trigonal Al1 Sc1 Si2 (P-3m1) was studied in HISS, where its density of states within about 0.2 eV of the Fermi level equals 0.191 states/eV per atom.